We ran DFT (PBEsol) on Nb₂CoNiSi₄ (niobium cobalt nickel silicide) [Pm] and found that its unit cell volume (8 atoms) is 103.5 Å³.